DFT results

Task: estimate the r2SCAN+rVV10 result for Vac_Te^{×} in RbBiZnTe3 (Cmcm, No. 63) (Te-rich).
Answer: defect formation energy 1.80 eV